Within MACE-MPA-0+D3(BJ) (machine-learned potential), B3 beryllium telluride is found to have a unit cell volume of 178.5 Å³, a number of formula units Z of 4 and a volume per atom of 22.32 Å³.
Within r²SCAN+SOC, trigonal Au-Pd compound AuPd (space group P3m1) is found to have a volume of the unit cell of 64.70 Å³ and a number of formula units Z of 2.
triclinic scandium gallium aluminum oxide (ScGaAl2O6) (space group P1) was studied in DFT (PBEsol), where its cell volume (10 atoms) equals 106.6 Å³ and its volume per atom equals 10.66 Å³.
Within PET-MAD-S 1.6 (machine-learned potential), monoclinic Cu2ZnSnSe3Te (space group Cm) is found to have a unit-cell volume (16 atoms) of 392.0 Å³.
Within DFT (PBE), CaBe2As2 (space group C2/m) is found to have a conventional cell volume of 177.8 Å³ and a number of formula units Z of 2.
Within DFT-LDA, Hg2AsI (space group R3m) is found to have a conventional cell volume (hexagonal axes) of 380.6 Å³ and a number of formula units Z of 3.
orthorhombic ordered BaSi0.5Ge1.5 (space group Imm2) was studied in PET-MAD-S 1.6 (machine-learned potential), where its volume of the unit cell equals 328.9 Å³ and its number of atoms in the cell equals 12.
WC-type molybdenum phosphide was studied in DFT (PBEsol), where its volume of the conventional unit cell equals 28.29 Å³, its number of atoms in the cell equals 2 and its volume per atom equals 14.14 Å³.
CaAl2Cl8 (space group I41/acd) was studied in r²SCAN+rVV10, where its cell volume (Z = 8) equals 2472 Å³.
Within PBE+D3(BJ), 2H-tungsten diselenide (space group P6_3/mmc) is found to have a cell volume V (Z = 2) of 119.2 Å³.
Within r2SCAN meta-GGA, LiTiPtGa (space group F-43m) is found to have a unit-cell volume of 226.6 Å³, a number of formula units Z of 4 and a volume per atom of 14.16 Å³.
tetragonal iron(II,III) sulfide (Fe3S4) (space group I-42m) was studied in r2SCAN meta-GGA, where its volume of the unit cell equals 284.2 Å³ and its number of atoms in the cell equals 14.
Within PBEsol+D3, orthorhombic AgGaSeTe (space group I2_12_12_1) is found to have a volume of the unit cell (16 atoms) of 427.7 Å³.
Within r2SCAN meta-GGA, triclinic Pt-Au-Cu compound Pt3Au2Cu2 (space group P-1) is found to have a conventional cell volume (7 atoms) of 104.4 Å³.
Within r²SCAN+U, monoclinic strontium lanthanum titanium oxide (Sr2LaTi2O7) (space group Cm) is found to have a unit cell volume of 631.2 Å³ and a number of atoms in the cell of 48.
hexagonal TiBNP (space group P-6m2) was studied in rev-vdW-DF2, where its volume of the unit cell (Z = 1) equals 48.50 Å³.
Within r²SCAN+rVV10, cubic magnesium (Mg) (space group Fd-3m) is found to have a cell volume of 555.6 Å³ and a number of atoms in the cell of 24.
rhombohedral ruthenium zirconium niobium nitride (RuZrNbN2) (space group R3m) was studied in DFT (PBEsol), where its unit cell volume (hexagonal axes, 15 atoms) equals 182.7 Å³.
Within DFT (PBE), trigonal Na3InCl6 (space group P-31c) is found to have a cell volume (20 atoms) of 537.8 Å³ and a volume per atom of 26.89 Å³.
Within r2SCAN meta-GGA, MnCrHfO7 (space group P-3) is found to have a unit cell volume of 250.8 Å³, a number of atoms in the cell of 20 and a volume per atom of 12.54 Å³.
trigonal Co-Ni-Ag compound Co3Ni2Ag (space group P-3m1) was studied in rev-vdW-DF2, where its volume of the conventional unit cell (Z = 1) equals 70.72 Å³.
Within DFT (PBE), sulvanite-type Cu3NbS4 (space group P-43m) is found to have a conventional cell volume (8 atoms) of 171.1 Å³.
Within rev-vdW-DF2, monoclinic hafnium titanium selenide (Hf2TiSe6) (space group C2/m) is found to have a cell volume V of 441.0 Å³ and a number of formula units Z of 2.
Within r2SCAN meta-GGA, HfNi3Zn4 (space group I4/mmm) is found to have a unit cell volume (Z = 2) of 214.9 Å³.
Within r2SCAN meta-GGA, triclinic Cs2Sb2TeSe3 (space group P1) is found to have a volume of the conventional unit cell of 343.9 Å³ and a number of formula units Z of 1.
monoclinic Zr2NbVO8F2 (space group Cm) was studied in r2SCAN meta-GGA, where its unit cell volume equals 396.8 Å³ and its number of atoms in the cell equals 28.
monoclinic sodium hexachlorozirconate was studied in r²SCAN+rVV10, where its unit cell volume (18 atoms) equals 438.7 Å³.
Within MACE-MPA-0 (machine-learned potential), monoclinic PbH4O2Br2 (space group C2/m) (remark: doubtful: it relaxed to a cell whose proportions differ from the given one's by over 8%) is found to have a conventional cell volume (18 atoms) of 369.5 Å³.
Na2O2 (space group P-62m) was studied in r2SCAN meta-GGA, where its conventional cell volume (Z = 3) equals 145.6 Å³.
Within r²SCAN+rVV10, monoclinic GeTeSe4 (space group C2/m) is found to have a conventional cell volume (Z = 4) of 663.1 Å³.
orthorhombic Ba-Pd-Bi compound BaPdBi2 (space group Cmcm) was studied in DFT (PBEsol), where its unit-cell volume equals 480.5 Å³ and its number of atoms in the cell equals 16.
ZrTi5Zn4 (space group P4/mmm) was studied in r2SCAN meta-GGA, where its volume of the unit cell equals 162.8 Å³ and its number of formula units Z equals 1.